[r²SCAN] Al3 Au1 Ba2 Ga4 [P-4m2, no. 115]: E_hull = 62 meV per atom, cohesive energy = 3.42 eV/atom, electronic density of states at the Fermi level N(EF) = 0.34 per eV per atom, bare linear specific-heat coefficient γb = 8.0 mJ/(mol K²), calculated density = 6.09 g/cm3, formation energy per atom including spin-orbit coupling = -0.462 eV/atom
[r²SCAN] La5Zn4Sn [P4/mmm]: E_hull = 54 meV per atom, cohesive energy = 3.30 eV/atom, electronic density of states at the Fermi level N(EF) = 0.78 per eV per atom, bare linear specific-heat coefficient γb = 18.4 mJ/(mol K²), calculated density = 6.53 g/cm3, formation energy per atom including spin-orbit coupling = -0.424 eV/atom
[r²SCAN] Al1 Cu1 Pd1 Pt1 [F-43m, no. 216]: E_hull = 6 meV per atom, cohesive energy = 5.01 eV/atom, electronic density of states at the Fermi level N(EF) = 0.37 per eV per atom, bare linear specific-heat coefficient γb = 3.48 mJ/(mol K²), calculated density = 11.91 g/cm3, formation energy per atom including spin-orbit coupling = -0.677 eV/atom
[r²SCAN+rVV10] In3Te4 [R-3m]: E_hull = 23 meV per atom, cohesive energy = 2.97 eV/atom, electronic density of states at the Fermi level N(EF) = 0.18 per eV per atom, bare linear specific-heat coefficient γb = 2.94 mJ/(mol K²), calculated density = 6.55 g/cm3, formation energy per atom including spin-orbit coupling = -0.400 eV/atom
[r²SCAN] UCu4Al8 [I4/mmm]: E_hull = 0.0 meV per atom, cohesive energy = 4.11 eV/atom, electronic density of states at the Fermi level N(EF) = 0.26 per eV per atom, bare linear specific-heat coefficient γb = 7.9 mJ/(mol K²), calculated density = 6.00 g/cm3, formation energy per atom including spin-orbit coupling = -0.281 eV/atom [measured: density 6 g/cm³ (CeMn4Al8 type, X-ray)]
[r²SCAN] Zr4Al11Ge [Pmmm]: E_hull = 22 meV per atom, cohesive energy = 4.63 eV/atom, electronic density of states at the Fermi level N(EF) = 0.29 per eV per atom, bare linear specific-heat coefficient γb = 11.0 mJ/(mol K²), calculated density = 4.44 g/cm3
[r²SCAN] Al3 Mn1 Sc3 Si2 [P-62m, no. 189]: E_hull = 0.0 meV per atom, cohesive energy = 4.58 eV/atom, electronic density of states at the Fermi level N(EF) = 0.46 per eV per atom, bare linear specific-heat coefficient γb = 9.72 mJ/(mol K²), calculated density = 3.54 g/cm3
[r²SCAN] Hf8C3N2 [C2/m]: E_hull = 19 meV per atom, cohesive energy = 7.56 eV/atom, electronic density of states at the Fermi level N(EF) = 0.37 per eV per atom, bare linear specific-heat coefficient γb = 11.3 mJ/(mol K²), calculated density = 12.86 g/cm3, formation energy per atom including spin-orbit coupling = -1.148 eV/atom
[r²SCAN] B1 Fe1 Ta1 [Pmma, no. 51]: E_hull = 48 meV per atom, cohesive energy = 6.82 eV/atom, electronic density of states at the Fermi level N(EF) = 0.41 per eV per atom, bare linear specific-heat coefficient γb = 2.88 mJ/(mol K²), calculated density = 12.48 g/cm3, formation energy per atom including spin-orbit coupling = -0.551 eV/atom
[r²SCAN] SrP5 [Pnma]: E_hull = 104 meV per atom, cohesive energy = 3.56 eV/atom, electronic density of states at the Fermi level N(EF) = 0.08 per eV per atom, bare linear specific-heat coefficient γb = 1.08 mJ/(mol K²), calculated density = 3.10 g/cm3
[r²SCAN] ordered CaGe0.5Si0.5 [Amm2, no. 38]: E_hull = 6 meV per atom, cohesive energy = 3.86 eV/atom, electronic density of states at the Fermi level N(EF) = 0.35 per eV per atom, bare linear specific-heat coefficient γb = 1.66 mJ/(mol K²), calculated density = 3.11 g/cm3
[r²SCAN] Ru1 Ti1 V2 [Immm, no. 71]: E_hull = 17 meV per atom, cohesive energy = 5.48 eV/atom, electronic density of states at the Fermi level N(EF) = 0.56 per eV per atom, bare linear specific-heat coefficient γb = 5.24 mJ/(mol K²), calculated density = 7.49 g/cm3
[r²SCAN] Ca1 Sn5 Sr2 [Cmcm, no. 63]: E_hull = 36 meV per atom, cohesive energy = 3.35 eV/atom, electronic density of states at the Fermi level N(EF) = 0.38 per eV per atom, bare linear specific-heat coefficient γb = 7.12 mJ/(mol K²), calculated density = 5.50 g/cm3, formation energy per atom including spin-orbit coupling = -0.605 eV/atom
[r²SCAN] C1 P1 Ru2 Tb1 [Cmcm, no. 63]: E_hull = 0.0 meV per atom, electronic density of states at the Fermi level N(EF) = 0.30 per eV per atom, bare linear specific-heat coefficient γb = 3.60 mJ/(mol K²), calculated density = 9.20 g/cm3
[r²SCAN] Ni7 Sn1 [Fm-3m, no. 225]: E_hull = 73 meV per atom, cohesive energy = 4.47 eV/atom, electronic density of states at the Fermi level N(EF) = 0.80 per eV per atom, bare linear specific-heat coefficient γb = 15.12 mJ/(mol K²), calculated density = 9.44 g/cm3, formation energy per atom including spin-orbit coupling = 0.006 eV/atom
[r²SCAN+rVV10] K2 Pu1 Te6 U2 [C2/m, no. 12]: E_hull = 32 meV per atom, cohesive energy = 4.20 eV/atom, electronic density of states at the Fermi level N(EF) = 0.38 per eV per atom, bare linear specific-heat coefficient γb = 9.9 mJ/(mol K²), calculated density = 6.08 g/cm3, formation energy per atom including spin-orbit coupling = -1.218 eV/atom
[r²SCAN] Ir1 La2 Pd1 Zn1 [P4/nmm, no. 129]: E_hull = 55 meV per atom, cohesive energy = 4.82 eV/atom, electronic density of states at the Fermi level N(EF) = 0.46 per eV per atom, bare linear specific-heat coefficient γb = 5.45 mJ/(mol K²), calculated density = 8.87 g/cm3, formation energy per atom including spin-orbit coupling = -0.680 eV/atom
[r²SCAN] Ag1 Cu3 [P4/nmm, no. 129]: E_hull = 81 meV per atom, cohesive energy = 3.56 eV/atom, electronic density of states at the Fermi level N(EF) = 0.28 per eV per atom, bare linear specific-heat coefficient γb = 2.64 mJ/(mol K²), calculated density = 9.58 g/cm3
[r²SCAN] Ti2Ni2Al [P42/mnm]: E_hull = 0.0 meV per atom, cohesive energy = 4.98 eV/atom, electronic density of states at the Fermi level N(EF) = 0.62 per eV per atom, bare linear specific-heat coefficient γb = 7.30 mJ/(mol K²), calculated density = 5.79 g/cm3
[r²SCAN] La8 Pd5 Pt1 [I-4, no. 82]: E_hull = 28 meV per atom, cohesive energy = 4.90 eV/atom, electronic density of states at the Fermi level N(EF) = 1.04 per eV per atom, bare linear specific-heat coefficient γb = 34.3 mJ/(mol K²), calculated density = 7.87 g/cm3, formation energy per atom including spin-orbit coupling = -0.774 eV/atom
[r²SCAN] Cu2 La2 Ru1 [C2/m, no. 12]: E_hull = 65 meV per atom, cohesive energy = 4.54 eV/atom, electronic density of states at the Fermi level N(EF) = 0.73 per eV per atom, bare linear specific-heat coefficient γb = 8.60 mJ/(mol K²), calculated density = 7.40 g/cm3
[r²SCAN+rVV10] anti-PbO-type cobalt(II) selenide (CoSe): E_hull = 106 meV per atom, cohesive energy = 4.04 eV/atom, electronic density of states at the Fermi level N(EF) = 0.73 per eV per atom, bare linear specific-heat coefficient γb = 3.44 mJ/(mol K²), calculated density = 6.23 g/cm3 [measured: CoSe (B8, P63/mmc): density 7.647 g/cm³; CoSe (P63/mmc): cohesive energy 721 kJ/mol (heats of formation)]
[r²SCAN] B1 Ca1 Pd2 Pt1 [P4mm, no. 99]: E_hull = 37 meV per atom, cohesive energy = 5.10 eV/atom, electronic density of states at the Fermi level N(EF) = 0.27 per eV per atom, bare linear specific-heat coefficient γb = 3.15 mJ/(mol K²), calculated density = 9.73 g/cm3, formation energy per atom including spin-orbit coupling = -0.652 eV/atom
[r²SCAN] Al1 Ca2 Ni2 [Immm, no. 71]: E_hull = 40 meV per atom, cohesive energy = 3.69 eV/atom, electronic density of states at the Fermi level N(EF) = 0.45 per eV per atom, bare linear specific-heat coefficient γb = 5.30 mJ/(mol K²), calculated density = 3.79 g/cm3